DFT results

According to r²SCAN+rVV10, Br₄CaH₄Sr₃ (space group P4mm) has an energy above the hull (EAH) of 11 meV atom⁻¹, a cohesive energy per atom of 3.55 eV per atom and a ρ_calc of 4.20 g cm⁻³.
At the r²SCAN level, Li2Ca3NpO6 (space group C2/m) shows an energy above the hull (EAH) of 67 meV atom⁻¹, a cohesive energy per atom of 5.53 eV per atom, a ρ_calc of 5.01 g cm⁻³ and a formation energy with SOC of -2.962 eV per atom.
At the r²SCAN+rVV10 level, AlRhCl6 (space group C2) shows an energy above the hull (EAH) of 0.0 meV atom⁻¹, a cohesive energy per atom of 3.58 eV per atom and a ρ_calc of 3.24 g cm⁻³.
According to r²SCAN, RbNH2SO3 (space group Pbca) has an energy above the hull (EAH) of 64 meV atom⁻¹, a cohesive energy per atom of 3.95 eV per atom and a ρ_calc of 2.88 g cm⁻³.
According to r²SCAN, BaMg₂Sr₆ (space group C2/m) has an energy above the hull (EAH) of 44 meV atom⁻¹, a cohesive energy per atom of 1.80 eV per atom and a ρ_calc of 2.66 g cm⁻³.
According to r²SCAN+rVV10, Br₈CsIn₂Rb (space group I4̄) has an energy above the hull (EAH) of 37 meV atom⁻¹, a cohesive energy per atom of 2.92 eV per atom and a ρ_calc of 3.93 g cm⁻³.
At the r²SCAN+rVV10 level, LaLi₃Po₃ (space group R3̄) shows an energy above the hull (EAH) of 30 meV atom⁻¹, a cohesive energy per atom of 3.50 eV per atom, a ρ_calc of 5.93 g cm⁻³ and a formation energy with SOC of -1.068 eV per atom.
According to r²SCAN+rVV10, C₆Dy₁₂I₁₇ (space group C2/c) (remark: 4f levels left out) has an energy above the hull (EAH) of 0.0 meV atom⁻¹ and a ρ_calc of 6.52 g cm⁻³.
At the r²SCAN level, Rb2Sn(IO3)6 (space group R-3) shows an energy above the hull (EAH) of 0.0 meV atom⁻¹, a cohesive energy per atom of 3.09 eV per atom, a ρ_calc of 5.02 g cm⁻³ and a formation energy with SOC of -0.722 eV per atom.
At the r²SCAN level, LiNaPdSe₂ (space group Cmc2₁) shows an energy above the hull (EAH) of 29 meV atom⁻¹, a cohesive energy per atom of 3.32 eV per atom and a ρ_calc of 4.80 g cm⁻³.
According to r²SCAN, Cs₂O₄RbV (space group P2₁/m) has an energy above the hull (EAH) of 4 meV atom⁻¹, a cohesive energy per atom of 4.62 eV per atom and a ρ_calc of 4.24 g cm⁻³.
According to r²SCAN, CuF₈Li₂Ru (space group Cmmm) has an energy above the hull (EAH) of 20 meV atom⁻¹, a cohesive energy per atom of 4.07 eV per atom and a ρ_calc of 4.14 g cm⁻³.
At the r²SCAN+rVV10 level, Ag₂Br₂SeZn (space group Cmc2₁) shows an energy above the hull (EAH) of 65 meV atom⁻¹, a cohesive energy per atom of 2.78 eV per atom and a ρ_calc of 5.43 g cm⁻³.
At the r²SCAN+rVV10 level, PuIBrF (space group R3m) shows an energy above the hull (EAH) of 0.0 meV atom⁻¹, a cohesive energy per atom of 4.42 eV per atom, a ρ_calc of 7.06 g cm⁻³ and a formation energy with SOC of -2.512 eV per atom.
At the r²SCAN level, CdPaTaO6 (space group P-31c) shows an energy above the hull (EAH) of 104 meV atom⁻¹, a cohesive energy per atom of 6.54 eV per atom, a ρ_calc of 8.24 g cm⁻³ and a formation energy with SOC of -2.946 eV per atom.
According to r²SCAN+rVV10, K₂PmS₄Sm (space group P2/m) (remark: 4f levels left out) has an energy above the hull (EAH) of 0.0 meV atom⁻¹ and a ρ_calc of 3.88 g cm⁻³.